First-principles data

Crystal; Space group; Functional; b-axis hole effective mass [m₀]; Hole eff. mass (2° from c) [m₀]; Hole effective mass mh* at 2° from the (100) normal [m₀]
ZnCa2PN; P21/m, monoclinic; r2SCAN; 0.14; 1.1; 2.0